- Li2MgSi (F-43m): r2SCAN meta-GGA magnetic moment 0.00 μB per atom
- CaCuH3 (Pm-3m): DFT (PBEsol) magnetic moment 0.00 μB per atom